First-principles data

Q: What does r²SCAN+rVV10 give for cubic MnCr2Te4 (space group Fd-3m)?
A: The field gradient Vzz (Mn) is 0.00 ×10²¹ V/m², the field gradient Vzz (Cr) is -1.06 ×10²¹ V/m², the field gradient's asymmetry (Cr) is 0.00, the quadrupole coupling size (Cr) is 3.84 MHz, the highest NQR line (Cr) is 1.92 MHz and the field gradient Vzz (Te) is 2.76 ×10²¹ V/m².

Task: estimate the r²SCAN+rVV10 result for tetragonal ordered CdSn0.5Si0.5As2 (space group I-42m).
Answer: mean on site force constant (Cd) 101 N/m, mean on site force constant (Sn) 144 N/m, mean on site force constant (Si) 184 N/m and mean on site force constant (As) 152 N/m

Task: estimate the r2SCAN result for tetragonal Rh3PdZn4 (space group I4/mmm).
Answer: quadrupole coupling size (Zn) 2.15 MHz and highest NQR line (Zn) 0.577 MHz

Task: estimate the r2SCAN result for ScRh6P4 (space group P-6).
Answer: resistivity times mean free path along worst axis 61.1 ×10⁻¹⁶ Ω m²

Q: What does r2SCAN give for Y2ScZrO (space group P4/mmm)?
A: The field gradient Vzz (Zr) is -7.21 ×10²¹ V/m², the field gradient's asymmetry (Zr) is 0.00, the quadrupole coupling size (Zr) is 30.7 MHz, the highest NQR line (Zr) is 9.21 MHz, the field gradient Vzz (O) is -0.88 ×10²¹ V/m² and the field gradient's asymmetry (O) is 0.00.

Q: What does B3LYP give for monoclinic CdZn5S5Se (space group Cm)?
A: The computed widest gap near the Fermi level is 2.788 eV and the computed gap between filled and empty levels is 2.788 eV.

Q: What does r²SCAN and r²SCAN+rVV10 give for tetragonal Ba2ZrSe2S2 (space group I4/mmm)?
A: The static dielectric constant is 31.1.

Task: estimate the r²SCAN+rVV10 with HSE06 band edges result for Sn-site Ga in rhombohedral SnS2 (space group R-3m) (6c lattice site at (0, 0, 0.44) in reduced coordinates).
Answer: unpaired electrons (charge +1) 0.00, unpaired electrons (charge 0) 1 and unpaired electrons (charge -1) 0.00